{"formula": "RhAsTe", "sg": "Pmn21, orthorhombic", "xc": "r²SCAN+rVV10", "volume of the unit cell [Å³]": 122.2, "number of formula units Z": 2, "volume per atom [Å³]": 20.37}
{"formula": "YScCu2Te4", "sg": "P2/m", "xc": "optB88-vdW", "volume of the conventional unit cell (Z = 1) [Å³]": 224.3}
{"formula": "RuGe2", "sg": "Fm-3m, cubic", "xc": "PET-OMat-S (machine-learned potential)", "unit-cell volume (12 atoms) [Å³]": 209.8, "volume per atom [Å³]": 17.48}
{"formula": "Pb4(BO3)2(SO4)", "sg": "P21/c, monoclinic", "xc": "vdW-DF-cx", "volume of the conventional unit cell [Å³]": 988.0, "number of atoms in the cell": 68, "volume per atom [Å³]": 14.53}
{"formula": "Zn4SSe3", "sg": "P3m1", "xc": "Stillinger-Weber (force field)", "unit cell volume (8 atoms) [Å³]": 176.6}
{"formula": "W3VC2N2", "sg": "R-3m, rhombohedral", "xc": "DFT (r2SCAN)", "cell volume (hexagonal axes, 24 atoms) [Å³]": 238.0}
{"formula": "Hg2Cd3S4Se", "sg": "R3m", "xc": "PET-OMat-S (machine-learned potential)", "unit-cell volume (hexagonal axes) [Å³]": 816.6, "number of formula units Z": 3}
{"formula": "Sr2MgPt3Si4", "sg": "P-4m2", "xc": "DFT (r2SCAN)", "unit cell volume [Å³]": 189.4, "number of atoms in the cell": 10}
{"formula": "TiPt", "sg": "I41/amd, tetragonal", "xc": "DFT (PBE)", "unit cell volume (8 atoms) [Å³]": 124.9, "volume per atom [Å³]": 15.61}
{"formula": "L12 TiCo3", "sg": "Pm-3m, cubic", "xc": "PET-OMat-S (machine-learned potential)", "cell volume V [Å³]": 45.64, "number of atoms in the cell": 4}
{"formula": "AuScTe2", "sg": "R3m, rhombohedral", "xc": "DFT (PBE)", "volume of the conventional unit cell (hexagonal axes) [Å³]": 411.4, "number of atoms in the cell": 12}
{"formula": "LaTiBi", "sg": "P4/nmm, tetragonal", "xc": "DFT (r2SCAN)", "conventional cell volume (Z = 2) [Å³]": 166.5}
{"formula": "Mg2HgZnSeTe3", "sg": "P1", "xc": "hybrid DFT (HSE06)", "conventional cell volume [Å³]": 497.9, "number of atoms in the cell": 16}
{"formula": "SrPd2Be2", "sg": "Fddd, orthorhombic", "xc": "DFT (PBE)", "volume of the conventional unit cell (Z = 8) [Å³]": 717.2, "volume per atom [Å³]": 17.93}
{"formula": "TiSnSb", "sg": "Fddd, orthorhombic", "xc": "DFT (r2SCAN)", "cell volume (48 atoms) [Å³]": 1047, "volume per atom [Å³]": 21.82}
{"formula": "In3Ga2AsNSb3", "sg": "P1, triclinic", "xc": "DFT (PBEsol)", "unit cell volume [Å³]": 261.1, "number of atoms in the cell": 10, "volume per atom [Å³]": 26.11}